First-principles data

According to DFT-r2SCAN, GeAs(001) surface in C2/m has a surface ionization energy of 5.43 eV.
At the DFT-r2SCAN level, the (110) surface of LaAcCoAlO6 in F-43m (no spin) shows a surface ionization energy of 5.58 eV.
At the DFT-r2SCAN level, Zn2SeS(01-12) surface in P3m1 (outermost layer a half layer of Zn, subsurface Se, from the bulk band edges) shows a surface ionization energy of 6.07 eV.
According to DFT-r2SCAN, UO3(010) surface in Pnma has a surface ionization energy of 7.23 eV.
According to DFT-r2SCAN, Gd2SiO5(20-1) surface in C2/c (outermost layer O, subsurface O, from the bulk band edges) has a surface ionization energy of 6.50 eV.
According to DFT-r2SCAN, CaNb2O3(PO4)2(010) surface in C2/c (outermost layer 2 O, subsurface 2 O, from the bulk band edges) has a surface ionization energy of 8.56 eV.
According to DFT (LDA), the (100) surface of Cs2TiClBr5 in I4mm (11.2 Å film) has a surface ionization energy of 6.53 eV.
According to DFT-HSE06, NaTb(SO4)2·H2O(10-10) surface in P3_121 (outermost layer O, subsurface O and O, from the bulk band edges) (remark: 4f levels left out) has a surface ionization energy of 9.04 eV.
At the DFT-r2SCAN level, Ta2N3F(010) surface in Amm2 shows a surface ionization energy of 7.71 eV.
According to DFT-r2SCAN, the (0001) surface of Ba3MgSb2O9 in P63/mmc (ending in half a plane of Mg over BaO3, from the bulk band edges) has a surface ionization energy of 4.84 eV.
According to DFT-HSE06, SiTe(010) surface in Cmc2_1 (outermost layer Te, subsurface Si, from the bulk band edges) has a surface ionization energy of 4.90 eV.
According to r2SCAN+U, Nd4Ni3O8(101) surface in I4/mmm (outermost layer NiO, subsurface NiO and O, from the bulk band edges) (remark: 4f levels left out) has a surface ionization energy of 4.31 eV.
According to DFT-HSE06, CaY2O4(101) surface in Pnma (outermost layer O (out of YO), subsurface O, Y (out of YO) and Ca, from the bulk band edges) has a surface ionization energy of 6.60 eV.
At the DFT-PBEsol level, the (110) surface of SrHN in I4mm (13.2 Å film) shows a surface ionization energy of 2.38 eV.
According to DFT-r2SCAN, Ge6Sb(0001) surface in R-3m has a surface ionization energy of 4.67 eV.
At the DFT-HSE06 level, a sheet of Hf3TiS8 shows an ionization potential of 6.88 eV.
At the DFT-HSE06 level, KDy(SO4)2·H2O(011) surface in P2_1/c (outermost layer H, subsurface 2 O (out of O2H), a half layer of K2O2H2, H (out of O2H) and O, from the bulk band edges) (remark: 4f levels left out) shows a surface ionization energy of 8.24 eV.
At the DFT-HSE06 level, BiTiSbO6(10-10) surface in P-31c (outermost layer a half layer of Bi2O4, subsurface TiSb, from the bulk band edges) shows a surface ionization energy of 6.35 eV.
According to DFT-HSE06, Ca2MgSb2(100) surface in Cmc2_1 (outermost layer Ca2MgSb2, subsurface Ca2MgSb2, from the bulk band edges) has a surface ionization energy of 4.12 eV.
According to HSE06@PBE, PbSO3(010) surface in P2_1/m (8.0 Å film) has a surface ionization energy of 6.77 eV.
At the DFT-r2SCAN level, BaP8(001) surface in P-1 (outermost layer P, subsurface P and BaP, from the bulk band edges) shows a surface ionization energy of 4.74 eV.
According to DFT-HSE06, the (110) facet of SrAlO(BO3) in Pccn (outermost layer O, subsurface O, from the bulk band edges) has a surface ionization energy of 8.25 eV.
According to DFT-PBEsol, SnGeSeTe(010) surface in R3m (4.2 Å film) has a surface ionization energy of 4.71 eV.
At the r2SCAN+rVV10 level, InSb2S4F(001) surface in C2/m (outermost layer S, subsurface In, from the bulk band edges) shows a surface ionization energy of 5.94 eV.
At the r2SCAN+U level, Ba2Ti6O13(20-1) surface in C2/m (outermost layer O, subsurface O and Ba, from the bulk band edges) shows a surface ionization energy of 3.27 eV.
According to DFT-r2SCAN, K2Ni3S4(001) surface in Fddd (outermost layer K, subsurface 2 S, from the bulk band edges) has a surface ionization energy of 3.18 eV.
At the DFT-r2SCAN level, Ga7AlP8(100) surface in F-43m (outermost layer a half layer of Ga, subsurface 4 P, from the bulk band edges) shows a surface ionization energy of 5.14 eV.
At the DFT-r2SCAN level, Gd4GeO8(010) surface in Pnma (outermost layer a half layer of O, subsurface a half layer of Gd, a half layer of Gd, a half layer of O and O, from the bulk band edges) shows a surface ionization energy of 4.85 eV.